At the GW (G₀W₀@PBE) level, the Ca₂AuO₂Br(112̄0) surface (R3̄m, no. 166) (5.7 Å film) shows a theoretical smallest direct gap of 4.267 eV.